First-principles data

Task: estimate the r2SCAN with HSE06 band edges result for a vacant N site in Ba$_{5}$Si$_{2}$N$_{6}$ (P2$_{1}$2$_{1}$2$_{1}$) (4a (0.16, 0.74, 0.71)) (remark: further charges may be stable).
Answer: ZPL (e⁻ capture at q = +2) 1.26 eV, Franck-Condon shift d$_{FC}$ for capture of an electron by a center of charge +2 0.60 eV, average phonon energy ⟨ħω⟩ for electron trapping at a defect of charge +2 51 meV, lower-bound Huang-Rhys factor for capture of an electron by the defect with charge +2 11.7, classical electron capture barrier ΔE$_{b}$ (initial charge +2) 0.18 eV and vertical emission energy for radiative electron capture by the +2 state 0.66 eV

Q: What does r2SCAN with HSE06 band edges give for N on the O site in MoO$_{3}$ (Pna2$_{1}$) (4a (0.2, 0.29, 0.46))?
A: The ZPL (e⁻ capture at q = 0) is 1.62 eV, the Franck-Condon shift d$_{FC}$ for capture of an electron by a center of charge 0 is 1.04 eV, the average phonon energy ⟨ħω⟩ for electron trapping at a defect of charge 0 is 71 meV, the lower-bound Huang-Rhys factor for capture of an electron by the defect with charge 0 is 14.7 and the classical electron capture barrier ΔE$_{b}$ (initial charge 0) is 0.08 eV.

Q: What does r2SCAN+rVV10 with HSE06 band edges give for O on Br's site in Cs2Rb3Br5 (C2/m) (site 4i at 0.21 0 0.3)?
A: The ZPL (h⁺ capture at q = -1) is 3.25 eV, the Franck-Condon shift d$_{FC}$ for capture of a hole by a center of charge -1 is 1.03 eV, the mean energy of the phonons coupled to hole capture by a centre of charge -1 is 11 meV, the lower bound to the Huang-Rhys S factor for hole capture at a centre in charge state -1 is 97.1, the classical hole capture barrier (q = -1) is 1.20 eV and the emission maximum assuming radiative hole capture by a center of charge -1 is 2.23 eV.

Q: What does r2SCAN+rVV10 with HSE06 band edges give for Ti on the Nb site in LiNbCl$_{6}$ (R-3) (remark: The perfect crystal gains by a distortion that a defect or a carrier set off in another calculation, so it is probably unstable at 0 K, and these numbers are for the undistorted form)?
A: The ZPL (e⁻ capture at q = 0) is 2.19 eV, the Franck-Condon shift d$_{FC}$ for capture of an electron by a center of charge 0 is 1.46 eV, the average phonon energy ⟨ħω⟩ for electron trapping at a defect of charge 0 is 28 meV, the lower-bound Huang-Rhys factor for capture of an electron by the defect with charge 0 is 52.0, the classical electron capture barrier ΔE$_{b}$ (initial charge 0) is 0.09 eV and the vertical emission energy for radiative electron capture by the 0 state is 0.72 eV.

Q: What does r2SCAN with HSE06 band edges give for N on the O site in AgBiCr$_{2}$O$_{8}$ (I-4) (Wyckoff position 8g (0.13, 0.74, 0.83)) (remark: By its imaginary polar vibration the perfect crystal would distort at 0 K, and these numbers are for the undistorted form)?
A: The ZPL (e⁻ capture at q = 0) is 1.55 eV, the Franck-Condon shift d$_{FC}$ for capture of an electron by a center of charge 0 is 0.56 eV, the average phonon energy ⟨ħω⟩ for electron trapping at a defect of charge 0 is 60 meV, the lower-bound Huang-Rhys factor for capture of an electron by the defect with charge 0 is 9.4, the classical electron capture barrier ΔE$_{b}$ (initial charge 0) is 0.44 eV and the vertical emission energy for radiative electron capture by the 0 state is 0.99 eV.

Q: What does DD-RSH-CAM give for La on Al's site in YAG (Y3Al5O12) (Ia-3d) (site 16a at 0 0 0)?
A: The ZPL (e⁻ capture at q = +1) is 6.50 eV, the Franck-Condon shift d$_{FC}$ for capture of an electron by a center of charge +1 is 1.80 eV, the average phonon energy ⟨ħω⟩ for electron trapping at a defect of charge +1 is 64 meV, the lower-bound Huang-Rhys factor for capture of an electron by the defect with charge +1 is 28.1, the classical electron capture barrier ΔE$_{b}$ (initial charge +1) is 3.07 eV and the vertical emission energy for radiative electron capture by the +1 state is 4.70 eV.

Task: estimate the r2SCAN with HSE06 band edges result for Pm on the Cu site in CuZn$_{2}$AlSe$_{4}$ (I-42m).
Answer: ZPL (h⁺ capture at q = +1) 1.71 eV, Franck-Condon shift d$_{FC}$ for capture of a hole by a center of charge +1 0.40 eV, mean energy of the phonons coupled to hole capture by a centre of charge +1 19 meV, classical hole capture barrier (q = +1) 1.09 eV, emission maximum assuming radiative hole capture by a center of charge +1 1.31 eV and emission linewidth at 300 K for hole capture by the +1 charge state 0.34 eV

Q: What does r2SCAN with HSE06 band edges give for Mg on the Sm site in Sm$_{2}$O$_{2}$(CN$_{2}$) (P-3m1) (remark: further charges may be stable)?
A: The ZPL (e⁻ capture at q = 0) is 4.07 eV, the Franck-Condon shift d$_{FC}$ for capture of an electron by a center of charge 0 is 0.72 eV, the average phonon energy ⟨ħω⟩ for electron trapping at a defect of charge 0 is 60 meV, the lower-bound Huang-Rhys factor for capture of an electron by the defect with charge 0 is 12.0, the classical electron capture barrier ΔE$_{b}$ (initial charge 0) is 3.91 eV and the vertical emission energy for radiative electron capture by the 0 state is 3.35 eV.

Task: estimate the r2SCAN with HSE06 band edges result for a vacant O site in Ba$_{3}$In$_{4}$O$_{9}$ (R32) (crystallographic site 9d, x/a = 0.46, y/b = 0, z/c = 0) (remark: further charges may be stable; The perfect crystal gains by a distortion that a defect or a carrier set off in another calculation, so it is probably unstable at 0 K, and these numbers are for the undistorted form).
Answer: ZPL (h⁺ capture at q = +1) 2.65 eV, Franck-Condon shift d$_{FC}$ for capture of a hole by a center of charge +1 0.90 eV, mean energy of the phonons coupled to hole capture by a centre of charge +1 40 meV, lower bound to the Huang-Rhys S factor for hole capture at a centre in charge state +1 22.1, classical hole capture barrier (q = +1) 0.86 eV and emission maximum assuming radiative hole capture by a center of charge +1 1.76 eV

Q: What does HSE06 hybrid DFT give for F on the O site in wakefieldite (YVO$_{4}$) (remark: further charges may be stable)?
A: The ZPL (h⁺ capture at q = 0) is 3.09 eV, the Franck-Condon shift d$_{FC}$ for capture of a hole by a center of charge 0 is 1.25 eV, the mean energy of the phonons coupled to hole capture by a centre of charge 0 is 83 meV, the lower bound to the Huang-Rhys S factor for hole capture at a centre in charge state 0 is 15.1 and the emission maximum assuming radiative hole capture by a center of charge 0 is 1.83 eV.

Q: What does r2SCAN+rVV10 with HSE06 band edges give for Te on W's site in Bi2WO4(TeO3)2 (C2/c)?
A: The ZPL (e⁻ capture at q = +1) is 3.50 eV, the Franck-Condon shift d$_{FC}$ for capture of an electron by a center of charge +1 is 1.12 eV, the average phonon energy ⟨ħω⟩ for electron trapping at a defect of charge +1 is 48 meV, the lower-bound Huang-Rhys factor for capture of an electron by the defect with charge +1 is 23.4, the classical electron capture barrier ΔE$_{b}$ (initial charge +1) is 1.28 eV and the vertical emission energy for radiative electron capture by the +1 state is 2.39 eV.

Q: What does r2SCAN with HSE06 band edges give for Al on Mg's site in Mg3MoN4 (Pmn21) (site 4b at 0.25 0.33 0.5) (remark: further charges may be stable)?
A: The ZPL (h⁺ capture at q = 0) is 3.31 eV, the Franck-Condon shift d$_{FC}$ for capture of a hole by a center of charge 0 is 0.63 eV, the mean energy of the phonons coupled to hole capture by a centre of charge 0 is 88 meV, the lower bound to the Huang-Rhys S factor for hole capture at a centre in charge state 0 is 7.1, the classical hole capture barrier (q = 0) is 2.88 eV and the emission maximum assuming radiative hole capture by a center of charge 0 is 2.69 eV.

Q: What does r2SCAN+rVV10 with HSE06 band edges give for a vacant Bi site in Bi$_{2}$GeSe$_{4}$ (R-3m) (remark: further charges may be stable)?
A: The ZPL (e⁻ capture at q = +3) is 0.61 eV, the Franck-Condon shift d$_{FC}$ for capture of an electron by a center of charge +3 is 0.69 eV, the average phonon energy ⟨ħω⟩ for electron trapping at a defect of charge +3 is 13 meV, the lower-bound Huang-Rhys factor for capture of an electron by the defect with charge +3 is 53.2 and the classical electron capture barrier ΔE$_{b}$ (initial charge +3) is 0.00 eV.

Q: What does r2SCAN with HSE06 band edges give for interstitial O in La$_{2}$Zr$_{2}$O$_{7}$ (C2/m) (remark: further charges may be stable)?
A: The ZPL (e⁻ capture at q = 0) is 2.95 eV.

Task: estimate the r2SCAN+rVV10 with HSE06 band edges result for Sb on the Ge site in Cu$_{2}$CdGeTeSe$_{3}$ (Cm).
Answer: ZPL (h⁺ capture at q = 0) 0.58 eV, Franck-Condon shift d$_{FC}$ for capture of a hole by a center of charge 0 0.17 eV, mean energy of the phonons coupled to hole capture by a centre of charge 0 17 meV, lower bound to the Huang-Rhys S factor for hole capture at a centre in charge state 0 10.0, classical hole capture barrier (q = 0) 0.23 eV and emission maximum assuming radiative hole capture by a center of charge 0 0.40 eV

Q: What does DD-RSH-CAM give for a vacant O site in CaNb$_{2}$O$_{4}$ (Pbcm) (4d site at (0.49, 0.64, 0.25))?
A: The ZPL (h⁺ capture at q = -1) is 1.48 eV, the Franck-Condon shift d$_{FC}$ for capture of a hole by a center of charge -1 is 0.29 eV, the mean energy of the phonons coupled to hole capture by a centre of charge -1 is 56 meV, the lower bound to the Huang-Rhys S factor for hole capture at a centre in charge state -1 is 5.2, the classical hole capture barrier (q = -1) is 1.22 eV and the emission maximum assuming radiative hole capture by a center of charge -1 is 1.19 eV.

Task: estimate the r2SCAN+rVV10 with HSE06 band edges result for H in an interstitial position in PtN$_{2}$S$_{2}$ (C2/m).
Answer: ZPL (h⁺ capture at q = 0) 1.54 eV, Franck-Condon shift d$_{FC}$ for capture of a hole by a center of charge 0 0.73 eV, emission maximum assuming radiative hole capture by a center of charge 0 0.81 eV and emission linewidth at 300 K for hole capture by the 0 charge state 0.47 eV

Q: What does r2SCAN with HSE06 band edges give for As on the S site in Ag$_{3}$Cu$_{3}$P$_{2}$S$_{8}$ (P1) (1a (0.86, 0.82, 0.28)) (remark: further charges may be stable)?
A: The ZPL (e⁻ capture at q = 0) is 1.26 eV, the Franck-Condon shift d$_{FC}$ for capture of an electron by a center of charge 0 is 0.13 eV, the average phonon energy ⟨ħω⟩ for electron trapping at a defect of charge 0 is 37 meV, the lower-bound Huang-Rhys factor for capture of an electron by the defect with charge 0 is 3.6, the classical electron capture barrier ΔE$_{b}$ (initial charge 0) is 2.45 eV and the vertical emission energy for radiative electron capture by the 0 state is 1.13 eV.

Task: estimate the r2SCAN+rVV10 with HSE06 band edges result for Ni on the Mg site in MgHg$_{2}$Se$_{3}$ (Imm2).
Answer: ZPL (e⁻ capture at q = +1) 0.82 eV, Franck-Condon shift d$_{FC}$ for capture of an electron by a center of charge +1 0.27 eV, average phonon energy ⟨ħω⟩ for electron trapping at a defect of charge +1 18 meV, lower-bound Huang-Rhys factor for capture of an electron by the defect with charge +1 14.7, classical electron capture barrier ΔE$_{b}$ (initial charge +1) 0.29 eV and vertical emission energy for radiative electron capture by the +1 state 0.55 eV

Task: estimate the r2SCAN with HSE06 band edges result for Tb vacancy in TbBi2O4Br (P4/mmm) (remark: further charges may be stable).
Answer: ZPL (e⁻ capture at q = -2) 1.34 eV, Franck-Condon shift d$_{FC}$ for capture of an electron by a center of charge -2 0.98 eV, average phonon energy ⟨ħω⟩ for electron trapping at a defect of charge -2 38 meV, lower-bound Huang-Rhys factor for capture of an electron by the defect with charge -2 25.8 and classical electron capture barrier ΔE$_{b}$ (initial charge -2) 0.03 eV

Task: estimate the DD-RSH-CAM result for a vacant F site in tetragonal MgF$_{2}$.
Answer: ZPL (h⁺ capture at q = 0) 10.47 eV, Franck-Condon shift d$_{FC}$ for capture of a hole by a center of charge 0 2.16 eV, mean energy of the phonons coupled to hole capture by a centre of charge 0 55 meV, lower bound to the Huang-Rhys S factor for hole capture at a centre in charge state 0 39.6, classical hole capture barrier (q = 0) 7.98 eV and emission maximum assuming radiative hole capture by a center of charge 0 8.31 eV

Task: estimate the r2SCAN with HSE06 band edges result for a vacant F site in Ba$_{3}$Al$_{2}$F$_{12}$ (Pnnm) (Wyckoff position 4g (0.04, 0.86, 0)).
Answer: ZPL (h⁺ capture at q = 0) 7.13 eV, Franck-Condon shift d$_{FC}$ for capture of a hole by a center of charge 0 1.37 eV, mean energy of the phonons coupled to hole capture by a centre of charge 0 32 meV, lower bound to the Huang-Rhys S factor for hole capture at a centre in charge state 0 42.2, classical hole capture barrier (q = 0) 6.05 eV and emission maximum assuming radiative hole capture by a center of charge 0 5.76 eV

Task: estimate the r2SCAN+rVV10 with HSE06 band edges result for a vacant Se site in 2H-MoSe$_{2}$ (P6$_{3}$/mmc).
Answer: ZPL (h⁺ capture at q = -1) 0.94 eV, Franck-Condon shift d$_{FC}$ for capture of a hole by a center of charge -1 0.08 eV, emission maximum assuming radiative hole capture by a center of charge -1 0.86 eV and emission linewidth at 300 K for hole capture by the -1 charge state 0.15 eV

Task: estimate the r2SCAN+rVV10 with HSE06 band edges result for a vacant O site in V$_{2}$O$_{5}$ (Pnma) (Wyckoff 4c, x = 0.29, y = 0.25, z = 0.88) (remark: further charges may be stable).
Answer: ZPL (h⁺ capture at q = +1) 2.68 eV, Franck-Condon shift d$_{FC}$ for capture of a hole by a center of charge +1 0.49 eV, mean energy of the phonons coupled to hole capture by a centre of charge +1 91 meV, lower bound to the Huang-Rhys S factor for hole capture at a centre in charge state +1 5.3, classical hole capture barrier (q = +1) 2.48 eV and emission maximum assuming radiative hole capture by a center of charge +1 2.19 eV

Task: estimate the r2SCAN+rVV10 with HSE06 band edges result for Se on the As site in stibioclaudetite (SbAsO$_{3}$) (P2$_{1}$/c).
Answer: ZPL (e⁻ capture at q = 0) 2.34 eV, Franck-Condon shift d$_{FC}$ for capture of an electron by a center of charge 0 1.33 eV, average phonon energy ⟨ħω⟩ for electron trapping at a defect of charge 0 49 meV, lower-bound Huang-Rhys factor for capture of an electron by the defect with charge 0 27.4, classical electron capture barrier ΔE$_{b}$ (initial charge 0) 0.19 eV and vertical emission energy for radiative electron capture by the 0 state 1.01 eV

Q: What does r2SCAN+rVV10 with HSE06 band edges give for Sb on In's site in InSbS3 (Pnma) (remark: further charges may be stable)?
A: The ZPL (e⁻ capture at q = +1) is 1.18 eV, the Franck-Condon shift d$_{FC}$ for capture of an electron by a center of charge +1 is 0.38 eV, the average phonon energy ⟨ħω⟩ for electron trapping at a defect of charge +1 is 32 meV, the lower-bound Huang-Rhys factor for capture of an electron by the defect with charge +1 is 12.1, the classical electron capture barrier ΔE$_{b}$ (initial charge +1) is 0.41 eV and the vertical emission energy for radiative electron capture by the +1 state is 0.80 eV.

Q: What does r2SCAN with HSE06 band edges give for a vacant Si site in sinoite (Si$_{2}$ON$_{2}$) (remark: further charges may be stable)?
A: The ZPL (e⁻ capture at q = 0) is 3.94 eV.

Q: What does r2SCAN with HSE06 band edges give for a vacant P site in ordered chalcopyrite ZnSnP$_{2}$?
A: The ZPL (h⁺ capture at q = -1) is 0.93 eV, the Franck-Condon shift d$_{FC}$ for capture of a hole by a center of charge -1 is 0.19 eV, the mean energy of the phonons coupled to hole capture by a centre of charge -1 is 22 meV, the lower bound to the Huang-Rhys S factor for hole capture at a centre in charge state -1 is 8.6, the classical hole capture barrier (q = -1) is 0.72 eV and the emission maximum assuming radiative hole capture by a center of charge -1 is 0.74 eV.

Task: estimate the r2SCAN with HSE06 band edges result for a vacant Sc site in KScO$_{2}$ (R-3m).
Answer: ZPL (e⁻ capture at q = -2) 3.25 eV, Franck-Condon shift d$_{FC}$ for capture of an electron by a center of charge -2 1.12 eV, average phonon energy ⟨ħω⟩ for electron trapping at a defect of charge -2 52 meV, lower-bound Huang-Rhys factor for capture of an electron by the defect with charge -2 21.4, classical electron capture barrier ΔE$_{b}$ (initial charge -2) 1.01 eV and vertical emission energy for radiative electron capture by the -2 state 2.13 eV

Task: estimate the r2SCAN with HSE06 band edges result for interstitial O in La2Si2O7 (C2/m).
Answer: ZPL (e⁻ capture at q = -1) 3.26 eV

Q: What does r2SCAN with HSE06 band edges give for a Zn-on-Sr antisite in Sr$_{2}$ZnS$_{3}$ (Pnma) (Wyckoff 4c, x = 0.24, y = 0.25, z = 0.96) (remark: further charges may be stable)?
A: The ZPL (h⁺ capture at q = -1) is 2.79 eV, the Franck-Condon shift d$_{FC}$ for capture of a hole by a center of charge -1 is 0.56 eV, the mean energy of the phonons coupled to hole capture by a centre of charge -1 is 33 meV, the classical hole capture barrier (q = -1) is 2.23 eV, the emission maximum assuming radiative hole capture by a center of charge -1 is 2.23 eV and the emission linewidth at 300 K for hole capture by the -1 charge state is 0.43 eV.

Q: What does r2SCAN+rVV10 with HSE06 band edges give for Ni on the Si site in ordered SiSe$_{0.5}$S$_{1.5}$ (Cm)?
A: The ZPL (h⁺ capture at q = -2) is 2.69 eV, the Franck-Condon shift d$_{FC}$ for capture of a hole by a center of charge -2 is 0.27 eV, the mean energy of the phonons coupled to hole capture by a centre of charge -2 is 35 meV, the lower bound to the Huang-Rhys S factor for hole capture at a centre in charge state -2 is 7.5, the classical hole capture barrier (q = -2) is 5.51 eV and the emission maximum assuming radiative hole capture by a center of charge -2 is 2.43 eV.